1. defect chalcopyrite Ga2HgTe4: r²SCAN+rVV10 magnetic moment 0.00 μB/formula unit
2. AlRuMnTi in F-43m: r2SCAN (remark: other calculations of this phase find no net moment) magnetic moment 2.05 μB/formula unit
3. Th4CS3 in Cmmm: r2SCAN total magnetic moment per formula unit 0.00 μB
4. delafossite AgLuO2: r2SCAN total spin moment 0.00 μB/formula unit
5. Sn2RuSc6 in P-62m: r2SCAN total spin moment 0.97 μB/formula unit
6. AlMo3Ti2 in P-3m1: r2SCAN (remark: the magnetic order is undecided) magnetic moment per formula unit 0.82 μB
7. Co5Fe in P4/mmm: TM total spin moment 10.85 μB per formula unit
8. Sc3MgN in C2/m: r2SCAN total magnetization 0.89 μB per formula unit
9. KLaO in P4/nmm: r2SCAN total magnetization per formula unit 0.52 μB
10. MnNa2C2O6 in P2_1/c: PBE+U total spin moment 0.00 μB per formula unit
11. AuBa2SbO3 in I4mm: r²SCAN+rVV10 net magnetic moment 0.00 μB per formula unit
12. orthorhombic MnNiGe in Pnma: r2SCAN (remark: the magnetic order is undecided) total magnetization 3.3 μB per formula unit
13. Cd16Ge15As32Te in P-4: HSEsol total magnetic moment 0.00 μB/formula unit
14. Heusler AlMn2V: PBEsol (remark: doubtful) magnetic moment 1.98 μB per formula unit
15. CoIrRu in P3m1: PBE magnetic moment 0.00 μB per formula unit
16. Na6ZrO5 in I4mm: HSE06 magnetic moment 0.00 μB per formula unit
17. Co3Mo4 in P6/mmm: r2SCAN total magnetic moment per formula unit 4.82 μB
18. Ti4ScN4 in I4/m: r2SCAN net moment per formula unit 0.00 μB
19. Co3Rh3Ru2 in P3m1: PBEsol (remark: another spin order may be lower) magnetic moment 5.94 μB per formula unit
20. PuRbO4 in P2_1/c: r²SCAN+U total spin moment 0.00 μB/formula unit
21. Zn4BeS5 in I-4: r²SCAN+rVV10 magnetic moment per formula unit 0.00 μB
22. LiFeP2O7 in C2: PBE+U net magnetic moment 0.00 μB/formula unit
23. Li7ONS in I4mm: r²SCAN+rVV10 total spin moment 0.00 μB per formula unit
24. NpPa2Na3Se6 in C2/m: r²SCAN+rVV10 magnetic moment per formula unit 8.00 μB